Simulation summary

F-43m InP(100) on I-42d ZnSnP2(100), fit 3 was studied in r2SCAN+rVV10, where its shortest distance across equals 2.33 Å.
Sc12NbC7 (R-3) was studied in r²SCAN, where its unscreened plasma energy of free electrons equals 1.56 eV, its lowest plasmon equals 13.14 eV, its sunlight absorbed by an opaque piece equals 56 %, its daylight through a 10 nm film equals 38 %, its width of hyperbolic range equals 0.00 eV and its mean interband ε2 from 800 to 2500 nm equals 20.
the junction between GaAs and In0.1875Al0.75Ga0.0625As (substrate: GaAs(001)) was studied in HSE06 with spin–orbit coupling, where its electron barrier from the first layer into the second equals 0.177 eV, its hole barrier from the first layer into the second equals 0.359 eV, its theoretical first layer's gap equals 1.304 eV and its theoretical second layer's gap equals 1.840 eV.
Cu in an interstitial position in zirconia (ZrO2) (P42/nmc, No. 137) was studied in DD-RSH-CAM (remark: further charges may be stable), where its emission width at 300 K (hole capture at charge +1) equals 0.75 eV.